When V4WO13 [Pmm2] is calculated with r²SCAN, the net magnetic moment is 0.00 μB/formula unit.

We ran r²SCAN on Na4Be2O(BO3)2 [C2] and found that its total magnetic moment is 0.00 μB/formula unit.

We ran r²SCAN on Ti₂TcSi [Fm-3m, #225] and found that its total magnetic moment is 0.00 μB/formula unit.

We ran AM05 on ZnFeO₂ [P4/mmm, #123] (remark: another spin order may be lower) and found that its total spin moment is 3.06 μB/formula unit.

We ran r²SCAN on K₃NpF₆ [P2₁/c, #14] and found that its net magnetic moment is 4.0 μB/formula unit.

When TlCuAsO₄ [C2/c, #15] is calculated with r²SCAN, the total spin moment is 0.00 μB per formula unit.

We ran GGA-PBEsol on MnPt [P4/mmm] and found that its total spin moment per formula unit is 0.00 μB.

When La₂Cu₂In [P4/mbm, #127] is calculated with r²SCAN, the magnetic moment is 0.00 μB per formula unit.